Q: What does HISS give for BaScAuS3(110) surface (space group Cmcm) (3.8-Å-thick slab)?
A: The surface electron affinity (EA) is 2.81 eV.

Q: What does r²SCAN give for chromium nitride (space group I4/mmm) (-2% biaxial strain parallel to (110))?
A: The out-of-plane strain normal to (110) is 0.588 %.

Q: What does PBEsol give for lead diselenide (space group I4/mcm) (under 0.5 GPa pressure)?
A: The theoretical electronic band gap is 0.00 eV.

Task: estimate the r2SCAN+U+rVV10 result for RbCoFeCl6 (space group C2).
Answer: theoretical electronic band gap 2.11 eV